First-principles data

We ran r²SCAN on La₂MgSnO₆ (R3̄) and found that its crystallographic density Dx is 6.66 g/cm³. We ran r2SCAN+rVV10 on Mg₂CoN₂ (Cmme) and found that its crystallographic density Dx is 4.02 g/cm³, its ΔE vs. competing phases is 28 meV per atom and its cohesive energy is 4.26 eV per atom.